WC gives YPdAu$_{4}$ (space group F$\bar{4}$3m) an enthalpy of formation of -0.46 eV atom⁻¹. r2SCAN+rVV10 gives InTe (space group P6$_{3}$/mmc) an enthalpy of formation of -0.44 eV atom⁻¹. When InTe (I4/mcm) is measured, the formation enthalpy is -17.2 kcal/mol (298 K). GGA-PBEsol predicts that Ga5N2As2Sb (space group R3m) has an enthalpy of formation of 0.00 eV atom⁻¹. r²SCAN gives RbAuTl$_{4}$ (space group Pmma) an enthalpy of formation of -0.14 eV atom⁻¹. r2SCAN+rVV10 predicts that Ca$_{5}$MnSe$_{6}$ (space group C2/m) has an enthalpy of formation of -2.07 eV atom⁻¹. r²SCAN predicts that V$_{6}$Pd$_{2}$CuAu (space group Amm2) has an enthalpy of formation of -0.13 eV atom⁻¹. SG4 gives Cd4HgSe2Te3 (space group R3m) (remark: doubtful: it includes the strain energy of another functional's geometry) an enthalpy of formation of -0.34 eV atom⁻¹. rSCAN gives Mg$_{2}$SnSe$_{4}$ (space group Cmc2$_{1}$) (remark: doubtful: it includes the strain energy of another functional's geometry) an enthalpy of formation of -0.93 eV atom⁻¹. r²SCAN predicts that ScTaRh$_{6}$ (space group Fm$\bar{3}$m) has an enthalpy of formation of -0.66 eV atom⁻¹. HSE predicts that Zr$_{2}$Fe$_{2}$Cu (space group C2/c) (remark: doubtful: it includes the strain energy of another functional's geometry) has an enthalpy of formation of 0.50 eV atom⁻¹. r²SCAN gives Cd$_{2}$OS (space group Pnma) an enthalpy of formation of -0.93 eV atom⁻¹. GGA-PBEsol gives CrTiN$_{2}$ (space group Cm) an enthalpy of formation of -1.20 eV atom⁻¹.